Calculated properties

BiCu2LiS4 (I-42m, No. 121), under biaxial strain of +0.75% in the (001) plane / PET-MAD-S 1.6 (machine-learned potential) / min. optical phonon freq. at Γ (imag. as negative) 74.89 cm^-1
InLu3S (Pm-3m, No. 221) / PET-MAD-S 1.6 (machine-learned potential) / min. optical phonon freq. at Γ (imag. as negative) 65.61 cm^-1